Simulation summary

[vdW-DF-cx] YFeSi (P4/nmm): unit cell volume (6 atoms) = 103.2 Å³
[BLYP] LiBSe2 (I-42d): unit cell volume = 301.8 Å³, number of atoms in the cell = 16
[DFT (r2SCAN)] In2Zr6C3Se6 (P63/m): unit cell volume (34 atoms) = 700.4 Å³, volume per atom = 20.60 Å³
[PET-MAD-S 1.6 (machine-learned potential)] CaF2 (Fm-3m): unit cell volume = 162.0 Å³, number of formula units Z = 4
[DFT (r2SCAN)] lanthanum dicyanamide (LaC6N9) (Cmcm): unit cell volume (Z = 4) = 967.7 Å³
[DFT (r2SCAN)] Ba2NdRuO6 (C2/m): unit cell volume = 307.6 Å³, number of atoms in the cell = 20
[DFT (r2SCAN)] LaGaAl (P-6m2): unit cell volume (Z = 1) = 74.11 Å³
[r²SCAN+rVV10] Ca2HgSb2 (Cmc21): unit cell volume = 579.6 Å³, number of formula units Z = 4, volume per atom = 28.98 Å³